r2SCAN predicts that CaLaAl3O7 (space group P21) has a barrier height for polarisation switching, upper bound of 85.3 meV atom⁻¹, a polar well depth ΔE per atom (upper bound) of 85.3 meV atom⁻¹ and an excess energy of the non-polar reference phase over the polar crystal of 85.3 meV atom⁻¹.

r2SCAN predicts that AsP2O7 (space group P1) has a barrier height for polarisation switching, upper bound of 213 meV atom⁻¹, a polar well depth ΔE per atom (upper bound) of 15.5 meV atom⁻¹, an upper bound on the theoretical polarization switching field of 283 MV/cm and an excess energy of the non-polar reference phase over the polar crystal of 15.5 meV atom⁻¹.

r2SCAN predicts that Bi3AlO6 (space group Cmc21) has a barrier height for polarisation switching, upper bound of 303 meV atom⁻¹, a polar well depth ΔE per atom (upper bound) of -4.0 meV atom⁻¹, an upper bound on the theoretical polarization switching field of 534 MV/cm and an excess energy of the non-polar reference phase over the polar crystal of 193 meV atom⁻¹.